crystal & space group & method & result \\
\hline
Fe$_{3}$Ir & #194 & r2SCAN + SOC & MAE density 10.3 MJ/m³ \\
Ti$_{3}$Fe$_{2}$Zn$_{3}$ & #189 & r2SCAN + SOC & MAE density -0.78 MJ/m³; E$_{MAE}$ -0.28 meV per magnetic atom; net spin magnetization 0.05 T \\
MnPd$_{12}$Ag$_{3}$ & #123 & r2SCAN + SOC & MAE density -0.073 MJ/m³; E$_{MAE}$ -0.11 meV per magnetic atom; net spin magnetization 0.30 T \\
MnAuSe$_{2}$ & #72 & r2SCAN + SOC & MAE density 2.20 MJ/m³; E$_{MAE}$ 1.3 meV per magnetic atom \\